Compound & Symmetry & Case & Method & Remark & Paramagnet's power factor at 600 K by DMFT [μW/(cm K²)] & Paramagnet's electronic thermal conductivity at 600 K by DMFT [W/(m K)] \\
\hline
Ba3PbNiCrRe2O12 & R3m & double counting: following, bands: r2scan, kelvin: 600 & r²SCAN+DMFT at 600 K & with mostly assumed scattering & 2.3 & 3.8 \\